Simulation summary

Np2OF8 (No. 71) | r²SCAN+rVV10 | energy of formation -3.51 eV/atom
TiZn5 (No. 65) | r2SCAN meta-GGA | net moment 0.00 μB/atom
MgZn3Se2Te2 (No. 25) | optB88-vdW | mean electron mass 0.10 m_e
Mn3Ni4Sn (No. 166) | r2SCAN meta-GGA | shear modulus 52.9 GPa | Young's modulus 142 GPa | Poisson ratio 0.34 | density 8.22 g/cm³ | hydrostatic bulk modulus 150 GPa | universal anisotropy index 5.2